DFT results

hexagonal LaSeF in P63/mmc, point defect Se_{F} / r2SCAN with HSE06 band edges / triple donor level (3+/2+) above Ev: 0.50 eV / triple donor level (3+/2+) below Ec: 2.12 eV / double donor level (2+/1+) above Ev: 0.60 eV / double donor level (2+/1+) below Ec: 2.02 eV / transition level (1+/1-) above Ev: 1.47 eV / transition level (1+/1-) below Ec: 1.15 eV
orthorhombic VKOF3 in Pnma, 300 K / r2SCAN+U / median velocity of phonons carrying heat along the best-conducting direction: 2.3 km/s / median heat-carrier lifetime in the most thermally conductive direction: 1.5 ps
rhombohedral CuHPO4 in R-3 / r²SCAN / O c-axis RMS displacement at 298 K: 0.100 Å / square root of the mean-square displacement (MSD) of O along an axis normal to c at 298 K: 0.103 Å
P63/mmc C(0001) on P63/mmc WS2(0001) / r2SCAN+rVV10 (remark: this method failed a lab check: work of separation) / work of separation (WoS): 0.37 J/m^2
trigonal Au2Ni7 in P-31m / r²SCAN / logarithmic volume derivative of the magnetic moment: 1.11
tetragonal MnBa2O3F in P4/nmm / r2SCAN+U / G: 42.2 GPa / Young's modulus: 110 GPa / Poisson's ratio σ: 0.31 / crystal density: 5.97 g/cm³ / hydrostatic bulk modulus: 94.0 GPa / universal anisotropic index: 0.53
La6Ti3O5Se9 in C2/m, (201) surface, ending in half a plane of Se over Ti and, on the other side, ending in half a plane of Se over La / r²SCAN / mean surface excess energy per unit area: 0.69 J/m^2 / mean tensile surface stress τ (in-plane average): 0.4 N/m
Sc8CoCu2 in C2/m / r²SCAN / scandium 3d occupation number per atom: 1.9 / Sc 3d-band center vs. EF (occupied states): -1.28 eV / cobalt 3d occupation number per atom: 7.9 / Co 3d-band center vs. EF (occupied states): -2.01 eV / copper 3d occupation number per atom: 9.6 / Cu 3d-band center vs. EF (occupied states): -3.47 eV
MgVO3 in Cmcm, -2% uniaxial strain along [001] / HSE06+BSE / binding energy of the lowest zero-momentum exciton: 3.311 eV / spectral position of the lowest-energy bright exciton: 2.909 eV
Ca5N2S2 in C2/m / r²SCAN / electron mass 8° off the c-axis: 0.29 m_e / b-axis electron effective mass: 0.44 m_e / effective mass of electrons at an angle of 8° to the normal of the (100) plane: 0.61 m_e
tetragonal PAt3O4 in P4/nmm / r2SCAN+rVV10 / computed Eg^dir: 1.16 eV
Sr2AlO3H in I4mm / r²SCAN / effective mass of electrons: 1.50 m_e
TiPt in Pnma / r²SCAN / N(EF) including spin-orbit coupling: 0.53 per eV per atom / cohesive energy Ec including the spin-orbit interaction: 5.90 eV/atom
monoclinic Os3YO9 in P21/m / r2SCAN shifted to the HSE06 gap / RI at 589 nm (along b): 4.45 / principal index of refraction at λ = 589 nm with vibration direction 30° from c: 3.50 / n (λ = 589 nm, E at 34° to a): 5.54
monoclinic Ca3P3N7 in P2/c / r²SCAN / band-gap shift per unit pressure: -0.8 meV/GPa / computed band gap volume deformation potential: 0.08 eV / computed direct band gap deformation potential ∂Eg,dir/∂ln V: -1.66 eV / hydrostatic bulk modulus: 97.1 GPa
tetragonal PtFe4 in I4/m, point defect Zn_{Pt}, 1 in every 5 substituted / PBEsol+DMFT / long-time d-shell moment in the paramagnet (maximum over sites): 2.249 μB / highest instantaneous on-site magnetic moment of the d electrons: 2.600 μB
trigonal IrSnAlO6 in P-31c / r²SCAN / Vzz(Al): 0.32 ×10²¹ V/m² / electric field gradient asymmetry η at the aluminum nucleus: 0.00 / magnitude of the Al quadrupole coupling constant: 1.13 MHz / highest nuclear quadrupole resonance frequency of aluminum: 0.339 MHz / Vzz(Sn): -2.52 ×10²¹ V/m² / electric field gradient asymmetry η at the tin nucleus: 0.00
chalcopyrite BeSiN2, under 10 GPa pressure / GGA-PBEsol (remark: without LO-TO splitting) / highest phonon wavenumber at q = 0 (without LO–TO splitting): 918 cm⁻¹
sulvanite NbCu3Te4 in P-43m, point defect Nb_{Cu} / HSE / donor level (1+/0) above Ev: 0.50 eV / donor level (1+/0) below Ec: 1.02 eV / acceptor level (0/1-) above Ev: 1.18 eV / acceptor level (0/1-) below Ec: 0.35 eV
C6H4N2O4 in P21/c / r2SCAN+rVV10 / b-axis electron effective mass: 1.4 m_e / electron effective mass along [100]: 3.7 m_e
hexagonal Al3FeSc3Si2 in P-62m / r2SCAN + SOC / magnetic anisotropy constant K: 0.075 MJ/m³ / magneto-crystalline anisotropy energy E_MCA: 0.070 meV per magnetic atom
trigonal AlInCaF6 in P312, electrons in the conduction band / r2SCAN + SOC / thermopower at 900 K for a doping level of 1e+18 cm⁻³: -726 μV/K / thermopower at 900 K for a doping level of 1e+19 cm⁻³: -528 μV/K / thermopower at 900 K for a doping level of 1e+20 cm⁻³: -331 μV/K / thermopower at 900 K for a doping level of 1e+21 cm⁻³: -145 μV/K
In2O3 in Pna21 / HSE / computed energy band gap: 2.54 eV [observed: In2O3 (bixbyite): band gap = 2.7 eV (approximate, at zone centre, ARPES)]
monoclinic Zn3O9S2 in P21/m, point defect F_{O}, 2e site at (0.13, 0.25, 0.01), most favorable growth conditions for the defect / r2SCAN with HSE06 band edges / formation energy (charge +1, Fermi level at VBM): -1.91 eV / formation energy (charge -1, Fermi level at VBM): 6.55 eV